First-principles data

Compound, Symmetry, System, Functional, Result
lead diselenide, P-3m1, -, HSE06+D3, crystal density 8.26 g/cc; energy relative to the most stable decomposition products 316 meV per atom
orthorhombic cesium perrhenate (101) surface, -, "top layer O, then Cs, from the bulk band edges", HSE06, surface electron affinity (EA) 1.9 eV